First-principles data

According to HSE06, La3PS2 (Immm) has a calculated band-gap energy of 0.0 eV.

At the r²SCAN+rVV10 level, BiCe2SbSe2 (P-4m2) shows a calculated band-gap energy of 0.0 eV.

According to r2SCAN, RuCo3Mn3Hf (R-3m) has a calculated band-gap energy of 0.0 eV.

At the LDA level, IrRuCa2O6 (C2/m) shows a calculated band-gap energy of 0.0 eV.

According to HSE06, Sr16Ti12O39 (P1) has a calculated band-gap energy of 0.0 eV.

According to r²SCAN+rVV10, CsErTa6Br18 (P-31c) (remark: 4f levels left out) has a calculated band-gap energy of 1.3 eV.

According to HSE06, V2Ir2GeSi (Pm) has a calculated band-gap energy of 1.2 eV.

According to HISS, Pb2FeC6N6 (P-3) has a calculated band-gap energy of 5.3 eV.

According to r²SCAN+rVV10, Y2I2Cl (C2/m) has a calculated band-gap energy of 0.7 eV.

At the HSE06+D3(BJ) level, carbon tetrabromide phase II (at 6 gigapascals) shows a calculated band-gap energy of 3.6 eV.

According to HSEsol, Cd3MgTe2S2 (Fmm2) has a calculated band-gap energy of 1.7 eV.

According to r2SCAN, ScB12H12 (C2/c) has a calculated band-gap energy of 1.0 eV.

At the HSE06 level, Ca2Ba2SeSTe2 (Pm) ((1+1) SL) shows a calculated band-gap energy of 2.2 eV.

At the HSE06 level, C17H19ClN2Ti (P-1) shows a calculated band-gap energy of 2.5 eV.

According to r²SCAN+rVV10, Ni3Pt2Co (010) (Cm) (5.3 Å thin film) has a calculated band-gap energy of 0.0 eV.

According to HSE06, TaBa2RbO5 (Immm) (at the lattice parameters of RbSr2TaO5) has a calculated band-gap energy of 5.0 eV.

At the LDA level, In3As2Sb (Imm2) shows a calculated band-gap energy of 0.0 eV.

At the r²SCAN+rVV10 level, La(NO3)3 (P21/c) shows a calculated band-gap energy of 3.8 eV.

At the HSE06 level, FeGeN2 (P6_3/mmc) shows a calculated band-gap energy of 0.0 eV.

At the HSE06 level, NiTeO2 (R-3m) shows a calculated band-gap energy of 0.0 eV.

At the HSE06 level, SiS2 (silicon disulfide) (P4_2/nmc) shows a calculated band-gap energy of 2.6 eV.

According to r²SCAN+rVV10, HgRb2TeS (P2_1/m) has a calculated band-gap energy of 1.2 eV.

According to HSE06, CeLaTl2S4 (P2/m) has a calculated band-gap energy of 2.5 eV.

According to HSE06, Sr2ZnBiSb (Cmc21) has a calculated band-gap energy of 0.7 eV.

At the HSE06 level, the (110) surface of Ti3V2N4 (C2/m) (11.1 Å film) shows a calculated band-gap energy of 0.0 eV.

At the DD-r²SCANH level, Sc2YLi3S3Te3 (P31m) shows a calculated band-gap energy of 2.4 eV.

According to HSE06, Ge2SnSi5 (Cm) has a calculated band-gap energy of 0.6 eV.

At the r²SCAN+rVV10 level, RhPt2Te6 (C2/m) shows a calculated band-gap energy of 0.0 eV.

At the HSE06 level, In2CaSe4 (Cccm) shows a calculated band-gap energy of 2.5 eV.

According to r2SCAN, Co2CrTi3 (P4/mmm) has a calculated band-gap energy of 0.0 eV.

According to HSE06, Pu3PtNa3S8 (R-3m) has a calculated band-gap energy of 1.6 eV.

According to HSE06, RuAlBaO6 (P312) has a calculated band-gap energy of 1.8 eV.